Formula, Space group, Method, Result
Cs3GaU3S8, R-3m, r2SCAN+rVV10, size of the spin moment per uranium atom with spin-orbit interaction included 1.80 Bohr magnetons; total spin magnetization with SOC 5.66 μB per formula unit
CePdBi, F-43m, r2SCAN+rVV10, size of the spin moment per cerium atom with spin-orbit interaction included 0.97 Bohr magnetons
La2Pu2O7, Fd-3m, DFT (r2SCAN), size of the spin moment per plutonium atom with spin-orbit interaction included 3.40 Bohr magnetons; total spin magnetization with SOC 7.68 μB per formula unit
Re2PCl13, P21/m, r2SCAN+rVV10, size of the spin moment per rhenium atom with spin-orbit interaction included 1.31 Bohr magnetons
PuZn3As3, R-3, DFT (r2SCAN), size of the spin moment per plutonium atom with spin-orbit interaction included 4.69 Bohr magnetons
La6PaO12, R-3, DFT (r2SCAN), size of the spin moment per oxygen atom with spin-orbit interaction included 0.08 Bohr magnetons; total spin magnetization with SOC 0.98 μB per formula unit
LaAm2N3, C2/m, DFT (r2SCAN), size of the spin moment per nitrogen atom with spin-orbit interaction included 0.26 Bohr magnetons; total spin magnetization with SOC 11.64 μB per formula unit
Ni2MnTe6, C2/m, r2SCAN+rVV10, size of the spin moment per manganese atom with spin-orbit interaction included 3.64 Bohr magnetons
KLiPuCl5, C2/c, r2SCAN+rVV10, size of the spin moment per plutonium atom with spin-orbit interaction included 4.55 Bohr magnetons; total spin magnetization with SOC 4.86 μB per formula unit
NbVNiIr, Pmmm, DFT (r2SCAN), size of the spin moment per vanadium atom with spin-orbit interaction included 0.89 Bohr magnetons
Hf2MnAl3, P63/mmc, DFT (r2SCAN), size of the spin moment per hafnium atom with spin-orbit interaction included 0.15 Bohr magnetons; size of the spin moment per manganese atom with spin-orbit interaction included 3.32 Bohr magnetons
BeMnPaO5, C2/c, r2SCAN+U, size of the spin moment per manganese atom with spin-orbit interaction included 3.30 Bohr magnetons; total spin magnetization with SOC 4.00 μB per formula unit
LaScTe2, R3m, r2SCAN+rVV10, size of the spin moment per scandium atom with spin-orbit interaction included 0.15 Bohr magnetons
Tl3Co2Cl8, C2/m, r2SCAN+U+rVV10, size of the spin moment per cobalt atom with spin-orbit interaction included 2.65 Bohr magnetons
Na2Pb3UTe6, C2/m, r2SCAN+rVV10, size of the spin moment per uranium atom with spin-orbit interaction included 2.04 Bohr magnetons
Y3CrPt12, P4/mmm, DFT (r2SCAN), size of the spin moment per chromium atom with spin-orbit interaction included 3.19 Bohr magnetons
RbLiUCl6, P-31c, r2SCAN+U, size of the spin moment per uranium atom with spin-orbit interaction included 1.77 Bohr magnetons; total spin magnetization with SOC 1.90 μB per formula unit
Ni24Ir5, I-43m, DFT (r2SCAN), size of the spin moment per nickel atom with spin-orbit interaction included 0.84 Bohr magnetons; size of the spin moment per iridium atom with spin-orbit interaction included 0.84 Bohr magnetons; total spin magnetization with SOC 22.94 μB per formula unit
Ag2PbNpCl8, P-1, r2SCAN+U, size of the spin moment per neptunium atom with spin-orbit interaction included 2.74 Bohr magnetons; total spin magnetization with SOC 2.88 μB per formula unit
FeIr5In4, P4/mmm, DFT (r2SCAN), size of the spin moment per iron atom with spin-orbit interaction included 3.39 Bohr magnetons
RaFe2S3, Amm2, DFT (r2SCAN), size of the spin moment per iron atom with spin-orbit interaction included 3.11 Bohr magnetons
MnSbO4, Cmmm, r2SCAN+U+rVV10, size of the spin moment per manganese atom with spin-orbit interaction included 3.36 Bohr magnetons
Sr2MnRh4Sn3, P-4m2, DFT (r2SCAN), size of the spin moment per manganese atom with spin-orbit interaction included 4.02 Bohr magnetons
RaSrCrAmO6, C2/c, r2SCAN+U, size of the spin moment per chromium atom with spin-orbit interaction included 2.45 Bohr magnetons; size of the spin moment per americium atom with spin-orbit interaction included 3.63 Bohr magnetons; total spin magnetization with SOC 0.86 μB per formula unit
YbPd2Si, Pnma, DFT (r2SCAN), size of the spin moment per ytterbium atom with spin-orbit interaction included 0.24 Bohr magnetons; total spin magnetization with SOC 0.25 μB per formula unit
FrCoFeF6, Imma, r2SCAN+U, size of the spin moment per cobalt atom with spin-orbit interaction included 2.61 Bohr magnetons; size of the spin moment per iron atom with spin-orbit interaction included 4.07 Bohr magnetons; total spin magnetization with SOC 2.00 μB per formula unit
K3PuO4(OH)2·2H2O, P21/c, DFT (r2SCAN), size of the spin moment per plutonium atom with spin-orbit interaction included 0.92 Bohr magnetons; total spin magnetization with SOC 0.94 μB per formula unit
CsPu(SO4)2, R-3, r2SCAN+U, size of the spin moment per plutonium atom with spin-orbit interaction included 4.31 Bohr magnetons; total spin magnetization with SOC 4.86 μB per formula unit
Ra4Fe2S4I5, I4/m, r2SCAN+rVV10, size of the spin moment per iron atom with spin-orbit interaction included 3.23 Bohr magnetons
Ni2PtSb, P4/mmm, DFT (r2SCAN), size of the spin moment per nickel atom with spin-orbit interaction included 0.18 Bohr magnetons
V4WMn5, P4/mmm, DFT (r2SCAN), size of the spin moment per vanadium atom with spin-orbit interaction included 1.91 Bohr magnetons; size of the spin moment per tungsten atom with spin-orbit interaction included 0.58 Bohr magnetons; total spin magnetization with SOC 2.43 μB per formula unit
PuS2, P4/nmm, DFT (r2SCAN), size of the spin moment per plutonium atom with spin-orbit interaction included 4.47 Bohr magnetons